r2SCAN run on Ag3Sn with Cu on 9 of 18 Ag sites (remark: it fails the test of stability) finished: volume change on forming from the elements = -6.57 %, heat of formation = 0.0440 eV/atom, energy above competing phases = 0.070 eV/atom
r2SCAN run on PdSn3 with Al on 7 of 24 Sn sites (remark: it fails the test of stability) finished: volume change on forming from the elements = -2.46 %, heat of formation = -0.340 eV/atom, energy above competing phases = 0.10 eV/atom
r2SCAN run on Cu3Al with Ni on 9 of 18 Cu sites and Bi on 3 of 6 Al sites (remark: it fails the test of stability) finished: volume change on forming from the elements = -11.4 %, heat of formation = -0.0490 eV/atom, energy above competing phases = 0.17 eV/atom
r2SCAN run on AuSn₂ IMC finished: volume change on forming from the elements = 1.76 %, heat of formation = -49.5 kJ/mol, energy above competing phases = -12.3 kJ/mol
r2SCAN run on NiSn with Co substituted for 3 of the 10 Ni atoms and Pb for 5 of the 10 Sn atoms (remark: it fails the test of stability) finished: volume change on forming from the elements = -9.96 %, heat of formation = 0.000208 eV/atom, energy above competing phases = 0.16 eV/atom
r2SCAN run on Pt3In2 with Zn on 4 of 8 In sites (remark: it fails the test of stability) finished: volume change on forming from the elements = 1.20 %, heat of formation = -0.479 eV/atom, energy above competing phases = 0.084 eV/atom
r2SCAN run on Cu₇In₃ IMC finished: volume change on forming from the elements = -9.40 %, heat of formation = -36.6 kJ/mol, energy above competing phases = -15 kJ/mol, Young's modulus = 124 GPa, bulk modulus = 118 GPa, shear modulus = 47 GPa
r2SCAN run on Cu₁₀Sb₃ IMC finished: volume change on forming from the elements = -11.7 %, heat of formation = 108.0 kJ/mol, energy above competing phases = 108 kJ/mol